According to r2SCAN, monoclinic Ni2FeTe4 [C2/m, #12] (under biaxial strain of +3% in the (001) plane) has a lowest optical phonon at the zone centre (negative if imaginary) of 49.75 cm⁻¹.

At the r²SCAN+rVV10 level, tetragonal TiK4S4 [P42/nmc, #137] shows a nearest neighbours (Ti–S) of 2.27 Å and a nearest neighbours (K–S) of 3.19 Å.

At the r²SCAN+rVV10 level, a self-trapped electron polaron in monoclinic Sr5P8 [C2/m, #12] (remark: no self-trapped carrier was found) shows a trapping energy of 0.00 eV.

According to r²SCAN + SOC, Y3Co2Ag [P4/mmm] has an orbital moments (spins along c, Co) of 0.053 μB and an orbital moments (spins along a, Co) of 0.055 μB.

According to r2SCAN, cubic AlIrRhFe [F-43m, #216] has a site moments (Fe) of 3.43 μB, a site moments (Rh) of 0.67 μB and a site moments (Ir) of 0.60 μB.

According to HSE06, substitutional Cl on the Se site in monoclinic ordered Mg0.5Zn0.5Se0.25Te0.75 [Pm, #6] (1 in every 4 substituted) has a computed widest gap near the Fermi level of 1.793 eV and a computed gap between filled and empty levels of 0.000 eV.

According to r²SCAN+U, Ca2AlTiO5 [Cc] has a mean Bader charge (Ca) of 1.58 e, a mean Bader charge (Al) of 2.55 e, a mean Bader charge (Ti) of 2.02 e and a mean Bader charge (O) of -1.55 e.

At the r²SCAN+rVV10 level, monoclinic UIn2RbBr8 [P2/m, #10] shows a sizes of spin moments (with spin-orbit coupling, U) of 1.86 μB.

According to r²SCAN+rVV10 with HSE06 band edges, the Mg3Sb2(0001)/Sr2Nb2O7(010) interface has a valence offset (film less substrate) of 4.02 eV and a conduction offset (film less substrate) of 0.481 eV.

At the r2SCAN level, C on O's site next to a vacancy of O in α-quartz SiO2 [P3221] (remark: C_O–v_O(0) has rearranged away from the named sites) shows a binding energy (positive if they attract) (C_O(0) + v_O(0) → C_O–v_O(0)) of 1.06 eV.

At the r²SCAN with HSE06 band edges level, antisite Se on the B sublattice in chalcopyrite CuBSe2 shows a zero phonon line (electron capture at charge 0) of 1.29 eV, a relaxation energy (electron capture at charge 0) of 0.15 eV, a mean phonon energy (electron capture at charge 0) of 25 meV, a classical barrier to nonradiative capture (electron capture at charge 0) of 2.12 eV, an emission peak if radiative (electron capture at charge 0) of 1.14 eV and an emission width at 300 K (electron capture at charge 0) of 0.22 eV.

According to PBEsol, cubic Mo4ZrNb [F-43m, #216] has a formation energy of 0.0 eV/atom.